First-principles data

r2SCAN predicts that pyrochlore cadmium pyroantimonate has an electrons per atom (filled shells, O 2p) of 5.1 and a band centre from the valence band top (filled shells, O 2p) of -2.87 eV.

r2SCAN+U predicts that ZnVO3 (space group P-1) has an electrons per atom (filled shells, Zn 3d) of 9.9, a band centre from the valence band top (filled shells, Zn 3d) of -6.07 eV, an electrons per atom (filled shells, V 3d) of 3.0, a band centre from the valence band top (filled shells, V 3d) of -3.69 eV, an electrons per atom (filled shells, O 2p) of 5.0 and a band centre from the valence band top (filled shells, O 2p) of -4.18 eV.

r2SCAN+rVV10 predicts that the barium lanthanum copper antimonide BaLaCu₂Sb₂ (space group No. 164) has an electrons per atom (filled shells, Ba 5p) of 6.0, a band centre from the Fermi level (filled shells, Ba 5p) of -14.23 eV, an electrons per atom (filled shells, La 5d) of 2.3, a band centre from the Fermi level (filled shells, La 5d) of -2.42 eV, an electrons per atom (filled shells, La 4f) of 0.2 and a band centre from the Fermi level (filled shells, La 4f) of -2.11 eV.

r2SCAN predicts that LaNi4Al8 (space group I4/mmm) has an electrons per atom (filled shells, La 5d) of 2.8, a band centre from the Fermi level (filled shells, La 5d) of -2.83 eV, an electrons per atom (filled shells, La 4f) of 0.2, a band centre from the Fermi level (filled shells, La 4f) of -2.05 eV, an electrons per atom (filled shells, Ni 3d) of 8.9 and a band centre from the Fermi level (filled shells, Ni 3d) of -2.26 eV.

r2SCAN+rVV10 gives MoSeTe (space group No. 164) an electrons per atom (filled shells, Mo 4d) of 5.3, a band centre from the valence band top (filled shells, Mo 4d) of -2.91 eV, an electrons per atom (filled shells, Te 5s) of 1.8, a band centre from the valence band top (filled shells, Te 5s) of -11.85 eV, an electrons per atom (filled shells, Te 5p) of 4.1 and a band centre from the valence band top (filled shells, Te 5p) of -3.66 eV.

r2SCAN gives the sodium scandium neptunium selenide Na₄Sc₃NpSe₈ (space group No. 166) an electrons per atom (filled shells, Sc 3d) of 1.6, an electrons per atom (filled shells, Np 6d) of 2.1, an electrons per atom (filled shells, Np 5f) of 4.2, a band centre from the valence band top (filled shells, Np 5f) of -0.42 eV, an electrons per atom (filled shells, Se 4p) of 4.9 and a band centre from the valence band top (filled shells, Se 4p) of -2.99 eV.

r2SCAN gives the scandium titanium nickel hydride ScTiNi₂H₆ (space group No. 38) an electrons per atom (filled shells, Sc 3d) of 2.0, a band centre from the Fermi level (filled shells, Sc 3d) of -3.41 eV, an electrons per atom (filled shells, Ti 3d) of 3.0, a band centre from the Fermi level (filled shells, Ti 3d) of -2.71 eV, an electrons per atom (filled shells, Ni 3d) of 8.9 and a band centre from the Fermi level (filled shells, Ni 3d) of -2.25 eV.

r2SCAN gives Li₂MgIn intermetallic (space group No. 225) an electrons per atom (filled shells, In 5s) of 1.5, a band centre from the Fermi level (filled shells, In 5s) of -5.51 eV, an electrons per atom (filled shells, In 5p) of 3.4 and a band centre from the Fermi level (filled shells, In 5p) of -1.75 eV.